Calculated properties

| formula | symmetry | case | theory | result | measured |
|---|---|---|---|---|---|
| SiC | Imm2 | - | rev-vdW-DF2 | cell length a 2.917 angstrom; unit-cell parameter b 13.06 angstrom; unit-cell parameter c 5.677 angstrom; ρ 2.463 g/cc; avg. NN distance rNN 1.723 angstrom | SiC (2H wurtzite, P63mc): density 3.2 g/cm³ (single crystal, X-ray density, X-ray diffraction) |
| GeS2O8 | C2/m | F substituting for O (site 2 of 3), 1 in 24 | r2SCAN+D3(BJ) | cell length a 9.176 angstrom; unit-cell parameter b 7.011 angstrom; unit-cell parameter c 4.545 angstrom; average nearest-neighbor distance at the doped site 1.542 angstrom; ΔV_atom/V_atom 4.727 % | - |
| NiN₂S₂ | C2/m | - | r2SCAN+D3(BJ) | cell length a 5.743 angstrom; unit-cell parameter b 3.312 angstrom; conventional unit cell angle β 93.83 degrees | - |
| LaYSbBi | Cm | - | r²SCAN | cell length a 7.892 angstrom; unit-cell parameter b 4.556 angstrom; unit-cell parameter c 7.876 angstrom; ρ 6.949 g/cc; avg. NN distance rNN 3.183 angstrom; average distance between Y and its 6 nearest neighbours 3.165 angstrom | - |